[CHGNet 0.3.0 (machine-learned potential)] InAsNi2O6 [R3]: volume of the unit cell (hexagonal axes) = 322.1 Å³, number of atoms in the cell = 30
[mBEEF] Sn2GeSi5 [Pmm2]: volume of the unit cell (8 atoms) = 188.4 Å³
[r²SCAN+U] CaPuO₄ [R-3m]: volume of the unit cell (hexagonal axes, Z = 3) = 227.0 Å³, volume per atom = 12.61 Å³
[PET-OMat-S (machine-learned potential)] Hf₃Ti₃CN₂ [P31m]: volume of the unit cell (9 atoms) = 129.2 Å³
[r²SCAN+D3(BJ)] GaAsO₄ [F-43m]: volume of the unit cell (Z = 4) = 505.5 Å³
[HSE06] Ca₂PdAu [Fm-3m]: volume of the unit cell (16 atoms) = 373.4 Å³, volume per atom = 23.34 Å³
[r²SCAN] BAl₄PSb₂As₂ [Pm]: volume of the unit cell = 458.6 Å³, number of formula units Z = 2, volume per atom = 22.93 Å³
[MACE-MPA-0 (machine-learned potential)] SrTiO₃ [Imma]: volume of the unit cell (Z = 4) = 245.0 Å³, volume per atom = 12.25 Å³
[r²SCAN] InAl₅P₃N₃ [P3m1]: volume of the unit cell = 191.6 Å³, number of atoms in the cell = 12
[r²SCAN] TaWO4 [P-421m]: volume of the unit cell (Z = 2) = 138.4 Å³
[r²SCAN+rVV10] SrYAuSe₃ [C2/m]: volume of the unit cell = 613.7 Å³, number of formula units Z = 4
[PBE] ordered NiGe₀.₅Si₀.₅ [Pmm2]: volume of the unit cell = 50.26 Å³, number of atoms in the cell = 4
[r²SCAN] VRh₃ [R-3m]: volume of the unit cell (hexagonal axes) = 161.2 Å³, number of atoms in the cell = 12, volume per atom = 13.44 Å³
[PBE+D3(BJ)] GaP: volume of the unit cell = 165.2 Å³, number of formula units Z = 4
[PBEsol] LaLuIr₄B₄N₂ [Cmmm]: volume of the unit cell = 294.3 Å³, number of atoms in the cell = 24
[r²SCAN] ScPt [Cmcm]: volume of the unit cell = 289.8 Å³, number of formula units Z = 8
[r²SCAN] SbNO [Cc]: volume of the unit cell (12 atoms) = 241.4 Å³
[PET-MAD-S 1.6 (machine-learned potential)] Zr₂AlC [R-3m]: volume of the unit cell (hexagonal axes) = 208.0 Å³, number of formula units Z = 3, volume per atom = 17.33 Å³
[r²SCAN] ordered Ta₀.₅Nb₀.₅Ga₃ [P4/mmm]: volume of the unit cell (8 atoms) = 124.8 Å³
[r²SCAN] wurtzite-stannite Cu₂MgSiSe₄: volume of the unit cell (16 atoms) = 351.4 Å³
[rev-vdW-DF2] As₂O₅ [P6₃/mmc]: volume of the unit cell (Z = 2) = 228.8 Å³
[EAM (force field)] Cu5Co3 [P-6m2]: volume of the unit cell = 102.3 Å³, number of atoms in the cell = 8
[r²SCAN] Ba6PdAg [R-3]: volume of the unit cell (hexagonal axes, Z = 3) = 1290 Å³
[r²SCAN] ZnAl3GeN5 [P21]: volume of the unit cell (Z = 4) = 431.2 Å³
[PBEsol] VSiP [P4/nmm]: volume of the unit cell (Z = 2) = 77.85 Å³
[r²SCAN+rVV10] Si₉Sb [P-3m1]: volume of the unit cell (20 atoms) = 432.6 Å³
[r²SCAN+rVV10] K3PbCe2S6 [C2/m]: volume of the unit cell (24 atoms) = 659.3 Å³, volume per atom = 27.47 Å³
[r²SCAN] Mg2RhH7 [R-3m]: volume of the unit cell (hexagonal axes) = 300.6 Å³, number of atoms in the cell = 30
[r²SCAN] La₃CuAl₃Ge₂ [P-62m]: volume of the unit cell (9 atoms) = 204.1 Å³
[r²SCAN+rVV10] In2Hf3Se6 [C2/m]: volume of the unit cell = 568.0 Å³, number of atoms in the cell = 22
[RPBE] InGa [Pm-3m]: volume of the unit cell = 49.94 Å³, number of formula units Z = 1, volume per atom = 24.97 Å³
[r²SCAN] FeTe [Cmme]: volume of the unit cell (8 atoms) = 213.6 Å³, volume per atom = 26.70 Å³